[PBEsol+DMFT at 600 K] tetragonal Li2AcV2O6 (P4/mmm), double counting: following, bands: pbesol, kelvin: 600: DMFT magnetic-ion character of the band-edge states (lesser of the two edge values, 0 if there is no gap or a broad band defines it) = 0.00 %
[r2SCAN+DMFT at 600 K with a fixed double counting] tetragonal Ta2VFe4Al (P4/mmm), double counting: fixed, bands: r2scan, kelvin: 600: DMFT magnetic-ion character of the band-edge states (lesser of the two edge values, 0 if there is no gap or a broad band defines it) = 0.00 %